DFT results

Compound  Space group  System  Method  Remark  Threshold energy hν for an absorption coefficient of 1 per μm including the spin-orbit interaction [eV]
tetragonal Ag2BeSnTe4  I-4  gap: HSE06, wavelength: 589, thickness: 500  r²SCAN with spin-orbit coupling, by independent particles and with the shift to HSE06's gap, where absorption reaches 1 per μm  by direct transitions alone, 0.21 eV above the indirect gap  1.14